r2SCAN+D3(BJ) predicts that SrPdCl6 [R-3m] has a volume of the conventional unit cell (hexagonal axes, 24 atoms) of 595.7 Å³ and a volume per atom of 24.82 Å³. DFT (PBEsol) gives NaOs2O6 [Fd-3m] a volume of the conventional unit cell of 1014 Å³, a number of formula units Z of 8 and a volume per atom of 14.08 Å³. r2SCAN meta-GGA predicts that rhombohedral Ca1 O6 Pb1 Ti2 [No. 146] has a volume of the conventional unit cell (hexagonal axes) of 358.2 Å³ and a number of atoms in the cell of 30. DFT (PBEsol) gives trigonal Al3 B1 N3 P1 [No. 156] a volume of the conventional unit cell (Z = 1) of 87.55 Å³ and a volume per atom of 10.94 Å³. r2SCAN meta-GGA gives tetragonal Ba1 Mn3 Ni1 P3 [No. 129] a volume of the conventional unit cell of 289.6 Å³ and a number of atoms in the cell of 16. r2SCAN+D4 predicts that rhombohedral Bi2 Po3 [No. 166] has a volume of the conventional unit cell (hexagonal axes) of 554.4 Å³, a number of formula units Z of 3 and a volume per atom of 36.96 Å³. DFT (PBEsol) predicts that orthorhombic Cd2 Mg1 S4 Zn1 [No. 17] has a volume of the conventional unit cell of 363.1 Å³ and a number of formula units Z of 2. DFT (PBEsol) predicts that rhombohedral As5 Ga2 In3 [No. 160] has a volume of the conventional unit cell (hexagonal axes) of 779.5 Å³ and a number of formula units Z of 3. EAM (force field) gives trigonal Co2 Fe3 Ni1 [No. 164] a volume of the conventional unit cell (6 atoms) of 68.53 Å³. r2SCAN+rVV10 predicts that K2AgTaTe4 [Fddd] has a volume of the conventional unit cell of 2290 Å³ and a number of atoms in the cell of 64. HSE06 hybrid DFT gives K2HgPdF6 [Fm-3m] a volume of the conventional unit cell of 690.8 Å³ and a number of atoms in the cell of 40. MACE-MPA-0 (machine-learned potential) predicts that BaAl4O7 [C2/c] has a volume of the conventional unit cell (48 atoms) of 686.9 Å³.